Simulation summary

Crystal; Symmetry; Theory; Result
LiScN2O7; C2, No. 5; SevenNet-0 (machine-learned potential); "volume of the conventional unit cell 223.5 Å³; number of formula units Z 2"
Pt6Ga8Ge; R-3; r2SCAN meta-GGA; "volume of the conventional unit cell (hexagonal axes, Z = 3) 743.4 Å³; volume per atom 16.52 Å³"
PbAl2SiO6; P-3m1, No. 164; PBE+D3(BJ); volume of the conventional unit cell (Z = 1) 114.9 Å³
Cs2SnZn2Te4; C2/m, No. 12; DFT (PBEsol); volume of the conventional unit cell (Z = 2) 623.3 Å³